{"formula": "C14H12O2", "sg": "P-1, No. 2", "xc": "r²SCAN+rVV10", "mh* (12° from a) [m0]": 5.2, "hole effective mass along a direction 20° from [01−1] [m0]": 21, "hole effective mass along a direction 13° from [1−1−1] [m0]": 50}
{"formula": "C10H10CdCl4N2", "sg": "C2/c, No. 15", "xc": "r²SCAN+rVV10", "m*h,b [m0]": 10, "effective hole mass along a direction tilted 9° from the c axis [m0]": 17}
{"formula": "TlAgB2Cl8", "sg": "R-3, No. 148", "xc": "r²SCAN+rVV10", "m* of holes parallel to the (001) plane [m0]": 3.4, "hole effective mass along the c axis [m0]": 19}
{"formula": "Na5Bi(P2O7)2", "sg": "P-1, No. 2", "xc": "DFT-r2SCAN", "hole effective mass along a direction 21° from [10−1] [m0]": 6.6, "hole effective mass along a direction 2° from [1−11] [m0]": 25}
{"formula": "AgZn2GaSe4", "sg": "I-42m, No. 121", "xc": "DFT-r2SCAN", "m* of holes parallel to the (001) plane [m0]": 0.83, "hole effective mass along the c axis [m0]": 0.78}
{"formula": "Tl2SrSiO4", "sg": "Pmn2_1, No. 31", "xc": "r²SCAN+rVV10", "mh* (∥ a) [m0]": 0.49, "hole effective mass along the c axis [m0]": 0.58, "m*h,b [m0]": 2.0}
{"formula": "BaVO3", "sg": "Cm, No. 8", "xc": "r²SCAN+U", "mh* (3° from a) [m0]": 1.4, "m*h,b [m0]": 3.8, "hole effective mass at 3° from the c* axis [m0]": 6.7}
{"formula": "Ba2LaSbO6", "sg": "R-3, No. 148", "xc": "DFT-r2SCAN", "m* of holes parallel to the (001) plane [m0]": 4.6, "hole effective mass along the c axis [m0]": 4.5}
{"formula": "Ca2CuNSe", "sg": "P4/mmm, No. 123", "xc": "DFT-r2SCAN", "m* of holes parallel to the (001) plane [m0]": 1.5, "hole effective mass along the c axis [m0]": 0.57}
{"formula": "S", "sg": "P3221", "xc": "r²SCAN+rVV10", "m* of holes parallel to the (001) plane [m0]": 3.2, "hole effective mass along the c axis [m0]": 0.86}
{"formula": "8H hexagonal perovskite Ba2CrTaO6", "xc": "r²SCAN+U", "m* of holes parallel to the (001) plane [m0]": 5.5}
{"formula": "C14H19NO2", "sg": "P2_1, No. 4", "xc": "r²SCAN+rVV10", "hole effective mass along a direction 3° from [10−1] [m0]": 10, "m*h,b [m0]": 18, "hole effective mass along a direction 14° from [101] [m0]": 25}
{"formula": "Bi3AuO6", "sg": "P2/m", "xc": "DFT-r2SCAN", "effective hole mass along a direction tilted 4° from the c axis [m0]": 1.2, "m*h,b [m0]": 2.9, "effective hole mass along a direction tilted 4° from the normal to the b–c plane [m0]": 3.0}
{"formula": "Na2SrVO(PO4)2", "sg": "Pnma, No. 62", "xc": "r²SCAN+U", "m*h,b [m0]": 11, "mh* (∥ a) [m0]": 19}
{"formula": "TaP2O7", "sg": "P2_1, No. 4", "xc": "DFT-r2SCAN", "m*h,b [m0]": 6.2, "hole effective mass along a direction 9° from [101] [m0]": 8.1, "hole effective mass along a direction 10° from [10−1] [m0]": 16}
{"formula": "Tl3OI", "sg": "P6_3/mmc, No. 194", "xc": "r²SCAN+rVV10", "m* of holes parallel to the (001) plane [m0]": 0.35, "hole effective mass along the c axis [m0]": 0.69}